InO<sub>18</sub>V<sub>7</sub> (P1, #1), temperature: 300
functional: Boltzmann equation in the hybrid HSE06
remark: without scattering by spins
smallest eigenvalue of κ<sub>lat</sub> (HSE06, phonon BTE, T = 300 K): 0.81 W/(m K)
HSE06 Boltzmann-transport lattice thermal conductivity anisotropy (highest/lowest direction) at 300 K: 1.33